At the r2SCAN with HSE06 band edges level, a Ta-on-Y antisite in barium yttrium tantalate (space group I4/m) (at the chemical potential limit most favorable to the defect) shows a defect formation energy with EF halfway between the VBM and CBM of -3.26 eV.

According to DFT (r2SCAN), the Hf-Pt-Pd-Cu compound HfPtPdCu (space group I4̄m2) (remark: without LO-TO splitting) has a highest phonon wavenumber at q = 0 (without LO–TO splitting) of 184 cm-1.